First-principles data

AgMg₂Rh (space group P4/mmm) by r2SCAN meta-GGA -> Mg-site Vzz 0.32 ×10²¹ V/m², η of the EFG at Mg 0.00, Mg quadrupolar coupling magnitude 1.55 MHz, max. NQR freq. (Mg) 0.466 MHz, Rh-site Vzz 4.11 ×10²¹ V/m², η of the EFG at Rh 0.00
K4ReN3 (space group C2/c) by r2SCAN meta-GGA -> Re-site Vzz 72.8 ×10²¹ V/m², η of the EFG at Re 0.13, Re quadrupolar coupling magnitude 3413 MHz, max. NQR freq. (Re) 1021 MHz
AgBPt (space group R3̄m) by r2SCAN meta-GGA -> Ag-site Vzz -1.92 ×10²¹ V/m², η of the EFG at Ag 0.00, B-site Vzz -0.63 ×10²¹ V/m², η of the EFG at B 0.00, B quadrupolar coupling magnitude 0.614 MHz, max. NQR freq. (B) 0.307 MHz
Nb₂TaW (space group P2/m) by r2SCAN meta-GGA -> Ta-site Vzz -9.66 ×10²¹ V/m², η of the EFG at Ta 0.41, Ta quadrupolar coupling magnitude 740 MHz, max. NQR freq. (Ta) 156 MHz, Nb-site Vzz -3.50 ×10²¹ V/m², η of the EFG at Nb 0.87
Ge₄Rh₂Sc₃ (space group C2/m) by r2SCAN meta-GGA -> Rh-site Vzz 4.73 ×10²¹ V/m², η of the EFG at Rh 0.80
BaMo3Se3 (space group P63/m) by r2SCAN meta-GGA -> Ba-site Vzz 2.40 ×10²¹ V/m², η of the EFG at Ba 0.00, Ba quadrupolar coupling magnitude 13.7 MHz, max. NQR freq. (Ba) 6.86 MHz, Mo-site Vzz -6.81 ×10²¹ V/m², η of the EFG at Mo 0.90
Cl₁₂ReTl₆ (space group R3̄) by r2SCAN+rVV10 -> Tl-site Vzz 10.9 ×10²¹ V/m², η of the EFG at Tl 0.42, Re-site Vzz 1.61 ×10²¹ V/m², η of the EFG at Re 0.00, Re quadrupolar coupling magnitude 75.6 MHz, max. NQR freq. (Re) 22.7 MHz
NbPt₃Ta₂ (space group Pmma) by r2SCAN meta-GGA -> Ta-site Vzz -3.96 ×10²¹ V/m², Ta quadrupolar coupling magnitude 304 MHz, max. NQR freq. (Ta) 60.9 MHz, Nb-site Vzz -2.98 ×10²¹ V/m²
Ba₃FeO₇Sb (space group I4mm) by r2SCAN+U -> Fe-site Vzz 4.80 ×10²¹ V/m², η of the EFG at Fe 0.00, Sb-site Vzz -22.1 ×10²¹ V/m², η of the EFG at Sb 0.00, Sb quadrupolar coupling magnitude 290 MHz, max. NQR freq. (Sb) 87.1 MHz
PbS₃Zr (space group Pnma) by r2SCAN meta-GGA -> Pb-site Vzz 19.4 ×10²¹ V/m², η of the EFG at Pb 0.80, Zr-site Vzz -2.31 ×10²¹ V/m², η of the EFG at Zr 0.64, Zr quadrupolar coupling magnitude 9.84 MHz, max. NQR freq. (Zr) 2.76 MHz
Y6AuSe2S3 (space group C2/m) by r2SCAN meta-GGA -> Se-site Vzz 2.73 ×10²¹ V/m², η of the EFG at Se 0.03
NbCoNiRh (space group Pmmm) by r2SCAN meta-GGA -> Rh-site Vzz -5.15 ×10²¹ V/m², η of the EFG at Rh 0.50
BPt₂ (space group Pnma) by r2SCAN meta-GGA -> B-site Vzz -0.68 ×10²¹ V/m², η of the EFG at B 0.54, B quadrupolar coupling magnitude 0.668 MHz, max. NQR freq. (B) 0.350 MHz
YCoF7 (space group P21/c) by r2SCAN+U -> Y-site Vzz -6.28 ×10²¹ V/m², η of the EFG at Y 0.38, Co-site Vzz 13.1 ×10²¹ V/m², η of the EFG at Co 0.59, Co quadrupolar coupling magnitude 133 MHz, max. NQR freq. (Co) 27.4 MHz
CaPaRb₂Te₄ (space group P2/m) by r2SCAN+rVV10 -> Ca-site Vzz 0.58 ×10²¹ V/m², η of the EFG at Ca 0.10, Ca quadrupolar coupling magnitude 0.574 MHz, max. NQR freq. (Ca) 0.123 MHz
LaGa2 (space group P6/mmm) by r2SCAN meta-GGA -> La-site Vzz 3.88 ×10²¹ V/m², η of the EFG at La 0.00, La quadrupolar coupling magnitude 19.3 MHz, max. NQR freq. (La) 4.14 MHz, Ga-site Vzz -0.21 ×10²¹ V/m², η of the EFG at Ga 0.00
Mg₂Rh₃Zr₃ (space group P6₃/mcm) by r2SCAN meta-GGA -> Mg-site Vzz 0.57 ×10²¹ V/m², η of the EFG at Mg 0.00, Mg quadrupolar coupling magnitude 2.74 MHz, max. NQR freq. (Mg) 0.822 MHz, Zr-site Vzz 4.51 ×10²¹ V/m², η of the EFG at Zr 0.04
Ba₂CuS₅U (space group Cmc2₁) by r2SCAN+rVV10 -> Cu-site Vzz -4.69 ×10²¹ V/m², η of the EFG at Cu 0.86, Cu quadrupolar coupling magnitude 24.9 MHz, max. NQR freq. (Cu) 13.9 MHz
EuAl2Si2 (space group P-3m1) by r2SCAN meta-GGA -> Eu-site Vzz 0.44 ×10²¹ V/m², η of the EFG at Eu 0.00, Eu quadrupolar coupling magnitude 9.65 MHz, max. NQR freq. (Eu) 2.90 MHz, Al-site Vzz 0.02 ×10²¹ V/m², Si-site Vzz -0.34 ×10²¹ V/m²
CsNaCeF6 (space group P-31c) by r2SCAN meta-GGA -> Cs-site Vzz -3.45 ×10²¹ V/m², η of the EFG at Cs 0.00, Cs quadrupolar coupling magnitude 0.286 MHz, max. NQR freq. (Cs) 0.061 MHz, Na-site Vzz 0.20 ×10²¹ V/m², η of the EFG at Na 0.00
AlTaO4 (space group Pbcn) by r2SCAN meta-GGA -> Al-site Vzz -0.56 ×10²¹ V/m², η of the EFG at Al 0.60, Al quadrupolar coupling magnitude 2.00 MHz, max. NQR freq. (Al) 0.565 MHz, Ta-site Vzz -11.3 ×10²¹ V/m², η of the EFG at Ta 0.55
BIrNY (space group P4/nmm) by r2SCAN meta-GGA -> Y-site Vzz -12.6 ×10²¹ V/m², η of the EFG at Y 0.00, η of the EFG at B 0.00
TbAg3(CN)6·3H2O (space group P63/mcm) by r2SCAN+rVV10 -> Ag-site Vzz -31.9 ×10²¹ V/m², η of the EFG at Ag 0.02, C-site Vzz -6.23 ×10²¹ V/m², η of the EFG at C 0.07, O-site Vzz -15.4 ×10²¹ V/m², η of the EFG at O 0.66
Ni₉Ti₂Y (space group P4/mmm) by r2SCAN meta-GGA -> Y-site Vzz -1.15 ×10²¹ V/m², η of the EFG at Y 0.00, Ti-site Vzz -0.34 ×10²¹ V/m², η of the EFG at Ti 0.00, Ti quadrupolar coupling magnitude 2.04 MHz, max. NQR freq. (Ti) 0.436 MHz